DFT results

formula & space group & theory & result \\
\hline
orthorhombic Zr4IrRhCo2 & Amm2 & MACE-MPA-0 (machine-learned potential) & conventional cell volume 282.0 Å³; number of atoms in the cell 16 \\
trigonal Sn2SSe3 & P3m1 & r²SCAN+D3(BJ) & conventional cell volume 146.3 Å³; number of formula units Z 1 \\
orthorhombic AuCuSb & Pmm2 & PBEsol & conventional cell volume 109.9 Å³; number of atoms in the cell 6 \\
trigonal In2GaNAs2 & P3m1 & PBEsol & conventional cell volume (Z = 1) 130.4 Å³ \\
monoclinic ScTi3Co2Ni6 & Cm & SevenNet-l3i5 (machine-learned potential) & conventional cell volume (Z = 2) 302.7 Å³; volume per atom 12.61 Å³ \\
orthorhombic Ti2Ni5Pd & C222 & LDA & conventional cell volume 185.3 Å³; number of formula units Z 2 \\
GeS2-II & - & PBEsol & conventional cell volume 281.8 Å³; number of formula units Z 4 \\
rhombohedral La6Ag3ZnIn3Se16 & R3c & r²SCANh & conventional cell volume (hexagonal axes) 4712 Å³; number of atoms in the cell 174 \\
monoclinic NbNiPt & C2/c & HSEsol & conventional cell volume 167.4 Å³; number of atoms in the cell 12; volume per atom 13.95 Å³ \\
CrB-type YGe & - & PBEsol & conventional cell volume 176.1 Å³; number of atoms in the cell 8 \\
tetragonal Sr2PdAuN & P4/mmm & HSE12 & conventional cell volume 112.6 Å³; number of formula units Z 1 \\
monoclinic TlRaVS4 & P2_1/m & r²SCAN+rVV10 & conventional cell volume (Z = 2) 395.6 Å³; volume per atom 28.26 Å³ \\
SrCa2Ga & P4mm & PBEsol & conventional cell volume 136.6 Å³; number of atoms in the cell 4 \\
trigonal SrMg2P2 & P-3m1 & SOGGA & conventional cell volume (Z = 1) 112.9 Å³ \\
orthorhombic TiIrGe & Pnma & HSE06 & conventional cell volume (Z = 4) 180.9 Å³; volume per atom 15.07 Å³ \\
monoclinic KLi2SbSe3S & Cm & PBEsol & conventional cell volume (16 atoms) 412.2 Å³ \\
FeSi-type CoGe & - & PET-OMAD-S (machine-learned potential) & conventional cell volume 95.14 Å³; number of formula units Z 4 \\
hexagonal YbNb3O6 & P6_322 & r2SCAN & conventional cell volume 256.4 Å³; number of formula units Z 2 \\
monoclinic ReMoPBi3 & Cm & PBEsol & conventional cell volume (Z = 2) 252.4 Å³ \\
Mg2Zn5Se2Te5 & R3m & PET-OMat-S (machine-learned potential) & conventional cell volume (hexagonal axes) 1218 Å³; number of formula units Z 3; volume per atom 28.99 Å³ \\
Al2BNAs2 & Cm & PBEsol & conventional cell volume 181.8 Å³; number of formula units Z 2 \\
orthorhombic K2SiO3 & Cmcm & r2SCAN & conventional cell volume 396.2 Å³; number of formula units Z 4 \\
tetragonal Ti3Ru2 & P4/mmm & r2SCAN & conventional cell volume 149.4 Å³; number of atoms in the cell 10; volume per atom 14.94 Å³ \\
orthorhombic Cr3Zn & Cmmm & SevenNet-0 (machine-learned potential) & conventional cell volume (8 atoms) 97.15 Å³ \\
hcp Au & - & HSE06 & conventional cell volume (2 atoms) 35.15 Å³; volume per atom 17.57 Å³ \\
Nb3Al2C & P4132 & r²SCAN+rVV10 & conventional cell volume (Z = 4) 355.4 Å³; volume per atom 14.81 Å³ \\
monoclinic BaSrTi2O6 & Cm & PBEsol & conventional cell volume 246.4 Å³; number of atoms in the cell 20; volume per atom 12.32 Å³ \\
NaCl-type SnTe & - & OFR2 & conventional cell volume 249.1 Å³; number of formula units Z 4 \\
orthorhombic ErCr6Pb6 & Cmmm & PBE & conventional cell volume 556.4 Å³; number of atoms in the cell 26 \\
Bi2Sb2Se3Te3 & Cm & SevenNet-l3i5+D3(BJ) (machine-learned potential) & conventional cell volume 605.1 Å³; number of formula units Z 2; volume per atom 30.26 Å³ \\
tetragonal Pt6GaGe & I-42m & PBEsol & conventional cell volume (16 atoms) 237.9 Å³; volume per atom 14.87 Å³ \\
orthorhombic LiMoO2(AsO4) & Pna2_1 & r2SCAN & conventional cell volume 410.8 Å³; number of atoms in the cell 36 \\